{"compound": "AgIn₃As₂Te₂", "space_group": "P-4m2, tetragonal", "method": "r²SCAN+rVV10", "electronic density of states N(E_F) with SO coupling [per eV per atom]": 0.00}
{"compound": "TaVCo", "space_group": "Amm2, orthorhombic", "method": "r²SCAN", "electronic density of states N(E_F) with SO coupling [per eV per atom]": 0.88, "cohesive energy with SOC [eV per atom]": 5.77}
{"compound": "Ca₃Au", "space_group": "Cmcm, orthorhombic", "method": "r²SCAN", "electronic density of states N(E_F) with SO coupling [per eV per atom]": 0.82}
{"compound": "La₅RhIr₂", "space_group": "Cmcm, orthorhombic", "method": "r²SCAN", "electronic density of states N(E_F) with SO coupling [per eV per atom]": 0.64, "cohesive energy with SOC [eV per atom]": 5.29}
{"compound": "PdPtAu₄", "space_group": "Amm2, orthorhombic", "method": "r²SCAN", "electronic density of states N(E_F) with SO coupling [per eV per atom]": 0.34}
{"compound": "CaPt₂In₂", "space_group": "P2₁/m, monoclinic", "method": "r²SCAN", "electronic density of states N(E_F) with SO coupling [per eV per atom]": 0.41}
{"compound": "Pd₃Pt₃Ag₂", "space_group": "C2/m, monoclinic", "method": "r²SCAN", "electronic density of states N(E_F) with SO coupling [per eV per atom]": 1.07}
{"compound": "Ca2RuSnN", "space_group": "P4/mmm", "method": "r²SCAN", "electronic density of states N(E_F) with SO coupling [per eV per atom]": 0.45}
{"compound": "La₄Au", "space_group": "I4/m, tetragonal", "method": "r²SCAN", "electronic density of states N(E_F) with SO coupling [per eV per atom]": 1.09}
{"compound": "CaFeIrC₂", "space_group": "Cm, monoclinic", "method": "r²SCAN", "electronic density of states N(E_F) with SO coupling [per eV per atom]": 0.23, "cohesive energy with SOC [eV per atom]": 5.51}
{"compound": "Heusler YPd₂Pb", "space_group": "Fm-3m, cubic", "method": "r²SCAN", "electronic density of states N(E_F) with SO coupling [per eV per atom]": 0.45}
{"compound": "BaCu9Sn4", "space_group": "I4/mcm", "method": "r²SCAN", "electronic density of states N(E_F) with SO coupling [per eV per atom]": 0.18}
{"compound": "Ag3AuSn6", "space_group": "P21/c", "method": "r²SCAN", "electronic density of states N(E_F) with SO coupling [per eV per atom]": 0.42}
{"compound": "BiMo₆Se₈", "space_group": "R-3, rhombohedral", "method": "r²SCAN", "electronic density of states N(E_F) with SO coupling [per eV per atom]": 0.51}
{"compound": "Hf₄AlSn", "space_group": "I422, tetragonal", "method": "r²SCAN", "electronic density of states N(E_F) with SO coupling [per eV per atom]": 0.55}
{"compound": "Na₂TlCeSe₄", "space_group": "P2/m, monoclinic", "method": "r²SCAN+rVV10", "electronic density of states N(E_F) with SO coupling [per eV per atom]": 0.72}
{"compound": "Ag9Ge2O8I", "space_group": "C2/m", "method": "r²SCAN", "electronic density of states N(E_F) with SO coupling [per eV per atom]": 0.04}
{"compound": "palladium monotelluride (PdTe)", "space_group": "Fm-3m, cubic", "method": "r²SCAN", "electronic density of states N(E_F) with SO coupling [per eV per atom]": 0.59}
{"compound": "La₃Pd₂Pt₂Ge₄", "space_group": "Immm, orthorhombic", "method": "r²SCAN", "electronic density of states N(E_F) with SO coupling [per eV per atom]": 0.62}
{"compound": "Ca₄Au₃Sn", "space_group": "R-3m, rhombohedral", "method": "r²SCAN", "electronic density of states N(E_F) with SO coupling [per eV per atom]": 0.36}
{"compound": "Sr2CuAu", "space_group": "P21/m", "method": "r²SCAN", "electronic density of states N(E_F) with SO coupling [per eV per atom]": 0.58}
{"compound": "La₂ThRe₂N₆", "space_group": "I4/mmm, tetragonal", "method": "r²SCAN", "electronic density of states N(E_F) with SO coupling [per eV per atom]": 0.25}
{"compound": "BaBi₄Cu₃O₁₂", "space_group": "Im-3, cubic", "method": "r²SCAN", "electronic density of states N(E_F) with SO coupling [per eV per atom]": 0.08}
{"compound": "Sc5PtAu2", "space_group": "Pbam", "method": "r²SCAN", "electronic density of states N(E_F) with SO coupling [per eV per atom]": 0.77}
{"compound": "SrIr₂PdGa₄", "space_group": "R-3m, rhombohedral", "method": "r²SCAN", "electronic density of states N(E_F) with SO coupling [per eV per atom]": 0.41}
{"compound": "Ba₂Al₂Bi₃", "space_group": "C2/m, monoclinic", "method": "r²SCAN+rVV10", "electronic density of states N(E_F) with SO coupling [per eV per atom]": 0.17}
{"compound": "CaIr2Ga2", "space_group": "I4/mmm", "method": "r²SCAN", "electronic density of states N(E_F) with SO coupling [per eV per atom]": 0.24}
{"compound": "CrRh₂Pt₈", "space_group": "C2/m, monoclinic", "method": "r²SCAN", "electronic density of states N(E_F) with SO coupling [per eV per atom]": 1.24, "cohesive energy with SOC [eV per atom]": 5.15}
{"compound": "Pt2CuGa3", "space_group": "R-3c", "method": "r²SCAN", "electronic density of states N(E_F) with SO coupling [per eV per atom]": 0.31}
{"compound": "PdAu2In4", "space_group": "R-3m", "method": "r²SCAN", "electronic density of states N(E_F) with SO coupling [per eV per atom]": 0.38}
{"compound": "NbPd2Pt5", "space_group": "I4/mmm", "method": "r²SCAN", "electronic density of states N(E_F) with SO coupling [per eV per atom]": 0.96}
{"compound": "La₂RhSn₂", "space_group": "C2/m, monoclinic", "method": "r²SCAN", "electronic density of states N(E_F) with SO coupling [per eV per atom]": 0.44}